Calculated properties

- C15 Fe2Zr: r²SCAN + SOC orbital contribution to the Zr magnetic moment with spins oriented along the a axis -0.014 μ_B, orbital contribution to the Fe magnetic moment with spins oriented along the a axis 0.038 μ_B
- Al4GaN5 (I-4), ε_[110] = +3%, uniaxial: r²SCAN+D4 calculated direct gap Eg,dir 4.037 eV
- GeSi2As4 (I-42m), for T = 300 K: r2SCAN median phonon MFP for thermal transport 90 nm, κ-weighted median phonon speed 2.3 km s⁻¹, median lifetime of heat-carrying phonons 38 ps
- C18H16Cl2N4O2S2 (P-1): r²SCAN+rVV10 heat of formation -0.16 eV per atom
- Zn3HgTe4(110) slab (Pmn2_1), terminated by ZnTe over Te, from the bulk band edges: r²SCAN+rVV10 E_vac − E_VBM 5.21 eV
- Nb2VMo (Fm-3m): BEEF-vdW (remark: without LO-TO splitting) highest phonon wavenumber at q = 0 (without LO–TO splitting) 250 1/cm
- K3Bi3Te2SSe3 (Cm): PBEsol lowest zone-center optical phonon frequency (negative if imaginary) 45.39 1/cm
- Pt2PdB (Cmcm), (100) surface, 6.7 Å film: HSE06 calculated band gap Eg 0.00 eV
- Rh5NiSc2B2 (P4/mbm): r2SCAN site-resolved magnetic moment (Sc) -0.05 μ_B, site-resolved magnetic moment (Ni) 1.00 μ_B
- PtP2S6 (C2/m): rev-vdW-DF2 interchain Eb 120 meV/Å, single-chain energy per unit length above the bulk ground state 189 meV/Å
- CrVO4-type gallium phosphate: r2SCAN shear modulus 83 GPa, E 203 GPa
- CuGdO3 (Pnma): r2SCAN Pugh's ratio B/G 2.15, longitudinal speed of sound 5.27 km s⁻¹, transverse elastic wave velocity vt 2.82 km s⁻¹, Debye-averaged speed of sound 3.15 km s⁻¹, Debye temperature (ΘD) 414 K, κ_min 1.2 W/(m·K)